Simulation summary

According to PBEsol with spin–orbit coupling, hcp hafnium has an electron–phonon coupling constant λ of 0.42, a Σλ_ν/λ for the three lowest phonon branches (ν = 1–3) of 61 %, a Tc of 0.28 K, a superconducting critical temperature Tc (anisotropic calculation) of 0.32 K, a Tc (McMillan) of 0.32 K and an Allen-Dynes superconducting critical temperature of 0.33 K. In experiments on it, the electron–phonon coupling constant is 0.34 (empirical, from tunnelling, Tc and specific heat) and the superconducting temperature is 0.13 K (crystalline element).
At the r2SCAN level, Co2Pt3Zn in P4/mmm shows a ρλ figure of merit along the worst transport axis of 11.7 ×10⁻¹⁶ Ω m² and a current spin polarization of 53 %.
At the r2SCAN+rVV10 level, hexagonal AlB₂(0001)/hcp Lu(0001) shows a W_sep of 4.53 J m⁻² and a shortest interfacial contact distance of 2.35 Å.
According to r2SCAN+rVV10 with HSE06 band edges, arsenic on the selenium site in rhombohedral bismuth triselenide in R-3m, #166 (6c site (0, 0, 0.21), most favorable growth conditions for this defect) (remark: further charges may be stable) has a formation energy with the Fermi level at midgap of 0.56 eV.
According to r2SCAN+rVV10, Cs₂Th₂Se₅ in Cmce, #64 has a Cs 5p orbital occupancy per atom of 6.0, an occupied Cs 5p band center relative to the valence band maximum of -8.33 eV, a Th 6d orbital occupancy per atom of 2.3, a Th 5f orbital occupancy per atom of 0.6, an occupied Th 5f band center relative to the valence band maximum of -1.44 eV and a Se 4p orbital occupancy per atom of 4.7.
At the DD-r2SCANH with spin-orbit coupling level, ZnBe₄Se₅ in I-4, #82 shows a calculated electronic band gap of 3.98 eV.
According to r2SCAN, ordered Ta₀.₅Nb₀.₅Fe₂ in F-43m, #216 has an interband imaginary permittivity ε″ at 3 eV of 18 and an interband imaginary permittivity ε″ at 5 eV of 12.
At the PET-OMAD-S (machine-learned potential) level, GaAlNP in Pmc2₁, #26 shows an atomic volume of 15.0 Å³/atom.